DFT results

* TiCuSi [Pnma], neutral Cu vacancy, Cu-rich: r²SCAN unrelaxed formation energy 1.54 eV, change of net moment 0.0 μB
* BiSb$_{3}$Te$_{6}$ [R3m], neutral point defect V$_{\mathrm{Te}}$, Wyckoff position 3a at (0, 0, 0.41), Te-rich limit: r2SCAN+rVV10 unrelaxed formation energy 1.75 eV, change of net moment 0.0 μB
* CuInMg$_{2}$S$_{4}$ [I$\bar{4}$2m], neutral point defect V$_{\mathrm{In}}$, In-rich: r²SCAN unrelaxed formation energy 4.93 eV
* O$_{6}$Sc$_{3}$Y [Ia$\bar{3}$], neutral point defect V$_{\mathrm{Sc}}$, Sc-rich: r²SCAN unrelaxed formation energy 15.52 eV, change of net moment 1 μB